Simulation summary

RbCs (space group #221) | LDA | unit-cell volume: 144.1 Å³ | number of formula units Z: 1
In2Al2PAsSb2 (space group #8) | r2SCAN+SOC | cell volume V: 448.0 Å³ | number of formula units Z: 2
Ni5Ta (space group #189) | vdW-DF-cx | unit-cell volume (Z = 1): 68.87 Å³ | volume per atom: 11.48 Å³
Ti3ScSe8 (space group #164) | r2SCAN | volume of the conventional unit cell (12 atoms): 278.8 Å³
TlNaKPO4 (space group #82) | MACE-MPA-0 (machine-learned potential) | volume of the conventional unit cell: 267.2 Å³ | number of atoms in the cell: 16 | volume per atom: 16.70 Å³
IrMn3 (space group #223) | PBEsol (remark: not the ground state) | cell volume: 93.58 Å³ | number of formula units Z: 2
W3Nb (space group #225) | r2SCAN | volume of the unit cell: 261.0 Å³ | number of formula units Z: 4
ordered TaAs1.5P0.5 (space group #8) | PET-OMat-S (machine-learned potential) | volume of the unit cell: 214.5 Å³ | number of atoms in the cell: 12 | volume per atom: 17.87 Å³
PtAg2Br6 (space group #148) | r2SCAN+rVV10 | cell volume (hexagonal axes): 703.1 Å³ | number of formula units Z: 3
TiScC (space group #166) | r2SCAN | unit cell volume (hexagonal axes, 18 atoms): 275.8 Å³
hauerite (manganese disulphide) (space group #205) | vdW-DF3-opt2 | cell volume V: 165.7 Å³ | number of atoms in the cell: 12 | volume per atom: 13.81 Å³
MgTi2O5 (magnesium dititanate) (space group #15) | r2SCAN | unit cell volume (32 atoms): 335.7 Å³ | volume per atom: 10.49 Å³
rock-salt AgF (space group Fm-3m) | CHGNet 0.3.0 (machine-learned potential) | cell volume V (8 atoms): 129.9 Å³ | volume per atom: 16.24 Å³
Sn4MgSeTe4 (space group #107) | r2SCAN | unit cell volume: 607.4 Å³ | number of formula units Z: 2
Ga3Bi3TeSe5 (space group Cm) | r2SCAN | cell volume V (24 atoms): 654.9 Å³
LiAg2AsTeSe3 (space group #1) | PET-OMAD-S (machine-learned potential) | unit cell volume (Z = 1): 195.8 Å³